DFT results

## tetragonal Y4ZrSb5 in I4/m
r²SCAN+rVV10 results
modulus of rigidity (G): 43.7 GPa
Young's modulus: 109 GPa
Poisson's ratio (μ): 0.25
D_calc: 6.19 g/cc
incompressibility K: 72.3 GPa
universal elastic anisotropy index: 1.3